| compound | symmetry | functional | remark | result |
|---|---|---|---|---|
| SbB3N4 | Amm2 | HSE06 | - | calculated E<sub>gap</sub> 0.00 eV |
| In<sub>5</sub>Pd<sub>6</sub>Mn | #65 | r2SCAN | - | resistivity × MFP, worst axis 11.6 ×10⁻¹⁶ Ω m²; transport spin polarization 18 % |
| WVAsP | #31 | r2SCAN | - | vanadium 3d occupation number per atom 4.0; barycentre of the filled part of the V 3d band referenced to the Fermi energy -2.19 eV; tungsten 5d occupation number per atom 5.2; barycentre of the filled part of the W 5d band referenced to the Fermi energy -3.27 eV; arsenic 4s occupation number per atom 1.6; barycentre of the filled part of the As 4s band referenced to the Fermi energy -12.08 eV |
| LiCu6 | R-3 | r2SCAN | - | lowest plasma frequency ω<sub>p</sub> along any direction 7.48 eV; maximum plasma frequency over all directions 7.53 eV; ω<sub>p</sub>,a 7.48 eV; Drude plasma frequency for E ∥ b 7.48 eV; Drude plasma frequency for E ∥ c 7.53 eV; rms group velocity of electrons at the Fermi energy 9.42 10⁵ m/s |
| Ag<sub>2</sub>FeLa<sub>5</sub> | #55 | HISS+SOC | - | calculated E<sub>gap</sub> 0.00 eV |
| SrCaF5 | P4/mmm | r2SCAN | - | volume-normalized absorption cross section of a small nanosphere in water (400–700 nm) 7.1 μm²/μm³; volume-normalized absorption cross section of a small nanosphere in water (700–1350 nm) 16 μm²/μm³ |
| Pd<sub>7</sub>HfGe<sub>2</sub> | #139 | r2SCAN | metallic, and in good metals electrons carry most of the heat | Pugh ratio (K/G) 2.74; compressional wave velocity 4.78 km s⁻¹; transverse wave speed c<sub>T</sub> 2.37 km s⁻¹; average sound velocity 2.66 km s⁻¹; Debye temperature 313 K; minimum lattice thermal conductivity 0.83 W m-1 K-1 |
| C<sub>13</sub>H<sub>12</sub>N<sub>4</sub>O<sub>4</sub> | #4 | r²SCAN+rVV10 | - | energy above the ground-state hull 408 meV per atom; cohesive energy E<sub>c</sub> 4.89 eV per atom; theoretical density 1.57 g cm⁻³ |